Calculations on F at the O position next to N at the O position in monoclinic ZrO₂ with r²SCAN (remark: F_O–N_O(+5) may not be converged) yield a metastable (5+/4+) CTL above the VBM of 0.68 eV.
With PBE0, we obtain for Al at the Hf position next to Sr at the Hf position in polar orthorhombic HfO₂ [Pca2₁] (remark: the host may rearrange around Al_Hf–Sr_Hf(0)) a metastable (1+/0) CTL above the VBM of 0.83 eV.